First-principles data

S3Sc2 (space group #36) by HSEsol => unit cell volume (Z = 8) 832.8 Å³, volume per atom 20.82 Å³
Cs2CdICl3 (space group P21/m) by r2SCAN+rVV10 => conventional cell volume 535.8 Å³, number of atoms in the cell 14, volume per atom 38.27 Å³
CdSbSe3 (space group #12) by PBE+D3(BJ) => cell volume 540.7 Å³, number of formula units Z 4
Au5Bi (space group #155) by GGA-PBE => cell volume (hexagonal axes) 360.5 Å³, number of atoms in the cell 18
karrooite (MgTi2O5) (space group Cmcm) by rigid-ion Morse (force field) => volume of the conventional unit cell 372.9 Å³, number of formula units Z 4
BrCaCsI2 (space group #47) by DFT-LDA => cell volume V 186.4 Å³, number of atoms in the cell 5
GeSiTe2Zr2 (space group #115) by GGA-PBEsol => unit cell volume 126.1 Å³, number of formula units Z 1
Mo2Nb2Se7Te (space group #6) by PBE+D3(BJ) => unit-cell volume 251.8 Å³, number of formula units Z 1
1T-PtSe2 (space group P-3m1) by GGA-PBEsol => unit-cell volume (3 atoms) 59.61 Å³
At4CdSn (space group #11) by r2SCAN+rVV10 => unit cell volume 489.6 Å³, number of formula units Z 2
CaMnNiO4 (space group Pmmn) by PBE+U => cell volume V 334.0 Å³, number of formula units Z 4, volume per atom 11.93 Å³
GeRu3Si2Zr3 (space group #190) by r²SCAN => unit cell volume 289.0 Å³, number of atoms in the cell 18, volume per atom 16.06 Å³